DFT results

[GGA-PBEsol] Sm3Tl5 (Cmcm): crystallographic density Dx = 11.46 g/cm^3, D(EF) = 0.55 per eV per atom
[GGA-PBE] K2NiF4-type Rb2MgF4 (I4/mmm): crystallographic density Dx = 3.76 g/cm^3, energy above the lowest-energy combination of other phases = -16 meV per atom, cohesive energy (E_coh) = 4.18 eV per atom
[r²SCAN] MgAlPTe (P3m1): crystallographic density Dx = 3.35 g/cm^3, energy above the lowest-energy combination of other phases = 189 meV per atom, cohesive energy (E_coh) = 3.45 eV per atom
[r²SCAN+rVV10] FeBrF (P21/c): crystallographic density Dx = 4.50 g/cm^3, energy above the lowest-energy combination of other phases = 44 meV per atom, cohesive energy (E_coh) = 3.93 eV per atom
[GGA-PBEsol] C (Fd-3m): crystallographic density Dx = 3.546 g/cm^3, mean nearest-neighbour distance = 1.540 Å, a-axis lattice constant = 3.557 Å, mean bond length between the C site and its 4 nearest neighbours = 1.540 Å [experiment: density = 3.51 g/cm³ (diamond, 298 K, type I), a = 3.57 Å (diamond, experimental reference value)]
[r²SCAN] Tl2Co3O8 (R-3m): crystallographic density Dx = 8.11 g/cm^3, energy above the lowest-energy combination of other phases = 2 meV per atom, cohesive energy (E_coh) = 4.22 eV per atom, D(EF) = 0.16 per eV per atom
[GGA-PBEsol] W3Ag (Cmmm): crystallographic density Dx = 17.21 g/cm^3, mean nearest-neighbour distance = 2.713 Å, a-axis lattice constant = 3.176 Å, lattice constant b = 4.399 Å, c lattice constant = 9.107 Å, average first-shell bond length around the W site = 2.879 Å
[r²SCAN] NbGaGe (Fdd2): crystallographic density Dx = 8.00 g/cm^3, energy above the lowest-energy combination of other phases = 26 meV per atom, cohesive energy (E_coh) = 4.72 eV per atom, D(EF) = 0.30 per eV per atom
[r²SCAN] Li3Eu3Pb2Bi (P-6m2): crystallographic density Dx = 7.39 g/cm^3, energy above the lowest-energy combination of other phases = 18 meV per atom, cohesive energy (E_coh) = 2.84 eV per atom, D(EF) = 0.32 per eV per atom
[r²SCAN+rVV10] Tl6SBr4 (P4/mnc): crystallographic density Dx = 7.55 g/cm^3, energy above the lowest-energy combination of other phases = -12 meV per atom, cohesive energy (E_coh) = 2.92 eV per atom
[r²SCAN+rVV10] LaPtGe (I41md): crystallographic density Dx = 9.88 g/cm^3, cohesive energy (E_coh) = 6.00 eV per atom, D(EF) = 0.56 per eV per atom
[r²SCAN+U] Ba2MnUO6 (Fm-3m): crystallographic density Dx = 7.22 g/cm^3
[r²SCAN+rVV10] Ba2AgAuP2 (P-6m2): crystallographic density Dx = 6.95 g/cm^3, energy above the lowest-energy combination of other phases = 1 meV per atom, cohesive energy (E_coh) = 4.05 eV per atom
[r²SCAN+rVV10] SiH5SBr (Cm): crystallographic density Dx = 1.93 g/cm^3, energy above the lowest-energy combination of other phases = 77 meV per atom, cohesive energy (E_coh) = 2.85 eV per atom
[r²SCAN] HfTaMn4 (F-43m): crystallographic density Dx = 11.15 g/cm^3, energy above the lowest-energy combination of other phases = 53 meV per atom, cohesive energy (E_coh) = 4.63 eV per atom, D(EF) = 0.84 per eV per atom
[r²SCAN] LuMgTl (F-43m): crystallographic density Dx = 8.17 g/cm^3, cohesive energy (E_coh) = 2.92 eV per atom
[r²SCAN] Cs2ThBr6 (Fm-3m): crystallographic density Dx = 4.47 g/cm^3, energy above the lowest-energy combination of other phases = -90 meV per atom, cohesive energy (E_coh) = 3.80 eV per atom
[r²SCAN] NaRh6Sn4 (P-6m2): crystallographic density Dx = 9.31 g/cm^3, cohesive energy (E_coh) = 4.61 eV per atom, D(EF) = 0.59 per eV per atom
[r²SCAN] scheelite-type CaWO4: crystallographic density Dx = 6.14 g/cm^3, energy above the lowest-energy combination of other phases = -135 meV per atom, cohesive energy (E_coh) = 6.44 eV per atom [experiment: density = 6.1 g/cm³ (scheelite, synthetic)]
[GGA-PBE] Ti4SiC5 (I4/m): crystallographic density Dx = 4.71 g/cm^3, energy above the lowest-energy combination of other phases = 286 meV per atom, cohesive energy (E_coh) = 6.92 eV per atom, D(EF) = 0.16 per eV per atom
[r²SCAN] VSbO4 (Cmmm): crystallographic density Dx = 5.95 g/cm^3, cohesive energy (E_coh) = 5.15 eV per atom [experiment: VSbO4 (P42/mnm): density = 5980 kg/m³]
[r²SCAN] LuBe13 (Fm-3c): crystallographic density Dx = 3.77 g/cm^3, energy above the lowest-energy combination of other phases = -76 meV per atom, cohesive energy (E_coh) = 4.03 eV per atom, D(EF) = 0.17 per eV per atom [experiment: density = 3.681 g/cm³ (X-ray density)]
[GGA-PBE] UHfTa2C4 (P63/mmc): crystallographic density Dx = 13.98 g/cm^3, energy above the lowest-energy combination of other phases = -4 meV per atom, cohesive energy (E_coh) = 8.20 eV per atom, D(EF) = 0.76 per eV per atom
[r²SCAN] GdPd (Pm-3m): crystallographic density Dx = 9.98 g/cm^3, cohesive energy (E_coh) = 4.86 eV per atom, D(EF) = 0.63 per eV per atom
[r²SCAN] Co3CdN (Pm-3m): crystallographic density Dx = 9.02 g/cm^3, energy above the lowest-energy combination of other phases = 77 meV per atom, cohesive energy (E_coh) = 3.93 eV per atom, D(EF) = 0.55 per eV per atom
[r²SCAN] Ag4Al3Si3O12Cl sodalite: crystallographic density Dx = 3.90 g/cm^3, energy above the lowest-energy combination of other phases = 18 meV per atom, cohesive energy (E_coh) = 5.47 eV per atom
[r²SCAN] Ge3N4 (P-3m1): crystallographic density Dx = 5.79 g/cm^3, energy above the lowest-energy combination of other phases = 84 meV per atom, cohesive energy (E_coh) = 4.48 eV per atom [experiment: Ge3N4 (phase not stated): density = 5.24 g/cm³ (298 K)]
[optB86b-vdW] PdSi2S5 (Amm2): crystallographic density Dx = 2.76 g/cm^3
[r²SCAN] CaY3Pd4 (Im-3m): crystallographic density Dx = 7.12 g/cm^3, energy above the lowest-energy combination of other phases = 28 meV per atom, cohesive energy (E_coh) = 4.69 eV per atom, D(EF) = 0.52 per eV per atom
[r²SCAN+rVV10] BaSn2O2(OH)2 (P21/m): crystallographic density Dx = 4.99 g/cm^3, energy above the lowest-energy combination of other phases = 30 meV per atom, cohesive energy (E_coh) = 4.56 eV per atom
[r²SCAN] FeH3 (Pm-3m): crystallographic density Dx = 5.16 g/cm^3, energy above the lowest-energy combination of other phases = 391 meV per atom, cohesive energy (E_coh) = 2.53 eV per atom, D(EF) = 0.30 per eV per atom
[r²SCAN] KScSe2 (R-3m): crystallographic density Dx = 3.85 g/cm^3, cohesive energy (E_coh) = 4.36 eV per atom